Computed values

RuZn3Zr4 (No. 123); r²SCAN; cell volume V (Z = 1): 144.6 Å³; volume per atom: 18.07 Å³
B4As3P (Cm); GGA-PBEsol; conventional cell volume (16 atoms): 208.2 Å³
Ni9CuSn2 (P4/mmm); r²SCAN; unit-cell volume (12 atoms): 143.5 Å³
GaMo6Ni (No. 200); LDA; volume of the conventional unit cell (Z = 1): 113.2 Å³
MnO5ScTh (No. 2); r2SCAN+U; unit-cell volume: 995.2 Å³; number of formula units Z: 10
C3In2N6 (No. 155); r²SCAN; unit cell volume (hexagonal axes, 33 atoms): 474.9 Å³; volume per atom: 14.39 Å³
C11H14N2OS (No. 2); r2SCAN+rVV10; cell volume: 529.5 Å³; number of formula units Z: 2
C4MoV3 (No. 25); PET-OMat-S (machine-learned potential); cell volume (8 atoms): 94.70 Å³
Dy12Re5C15 (P-62m); r²SCAN; conventional cell volume (32 atoms): 503.7 Å³
MgO (No. 186); LDA; conventional cell volume (Z = 6): 140.8 Å³
cubic CaCl3Rb; SevenNet-l3i5+D3(BJ) (machine-learned potential); volume of the unit cell (Z = 1): 153.7 Å³
Ga2SeS (R3m); SevenNet-0+D3(BJ) (machine-learned potential); conventional cell volume (hexagonal axes, 12 atoms): 276.8 Å³
CuIn3 (No. 123); GGA-PBE; unit-cell volume: 90.03 Å³; number of atoms in the cell: 4; volume per atom: 22.51 Å³
SrBaO4 (C2/m); r²SCAN; unit cell volume: 183.5 Å³; number of formula units Z: 2
O8SnSr6 (No. 225); SevenNet-0 (machine-learned potential); unit cell volume (Z = 4): 1067 Å³
Cr2O9W2 (No. 15); r²SCAN; conventional cell volume: 565.2 Å³; number of formula units Z: 4
Cd3O2(SO4) (P-1); r²SCAN; unit cell volume: 280.8 Å³; number of atoms in the cell: 20; volume per atom: 14.04 Å³
AgCaO4P (No. 63); r²SCAN; cell volume: 359.8 Å³; number of atoms in the cell: 28
InZn5Zr6 (No. 71); GGA-PBEsol; volume of the unit cell: 441.4 Å³; number of formula units Z: 2; volume per atom: 18.39 Å³
F3HK4 (No. 221); GGA-PBEsol; conventional cell volume (Z = 1): 153.7 Å³; volume per atom: 19.21 Å³
HfO6W2 (No. 136); r²SCAN; volume of the unit cell: 209.3 Å³; number of atoms in the cell: 18; volume per atom: 11.63 Å³
GeO4RbTl (No. 82); HSE; unit cell volume: 266.4 Å³; number of atoms in the cell: 14; volume per atom: 19.03 Å³
AlIn2N3 (No. 36); PET-MAD-S 1.6 (machine-learned potential); cell volume V (24 atoms): 326.9 Å³
B3Mo2Sc2 (No. 2); GGA-PBEsol; unit cell volume (7 atoms): 96.43 Å³
P4ON6 (Pnnm); r²SCAN; volume of the conventional unit cell: 286.9 Å³; number of atoms in the cell: 22
Fe2O5P (No. 15); PBE0; unit cell volume: 357.8 Å³; number of atoms in the cell: 32; volume per atom: 11.18 Å³
Mo2O6Re (No. 136); r²SCAN; unit-cell volume: 194.6 Å³; number of formula units Z: 2; volume per atom: 10.81 Å³
PrSn2 (Cmmm); r²SCAN; volume of the unit cell: 343.8 Å³; number of atoms in the cell: 12
zincblende GeSi; revPBE; conventional cell volume: 177.6 Å³; number of formula units Z: 4
FNa3Se (No. 221); r²SCAN; unit cell volume: 89.75 Å³; number of formula units Z: 1; volume per atom: 17.95 Å³
Co2Si6Zr (No. 164); PET-OMat-S (machine-learned potential); unit-cell volume (9 atoms): 133.1 Å³
P3Rh4Sr (No. 123); r²SCAN; cell volume (Z = 1): 133.1 Å³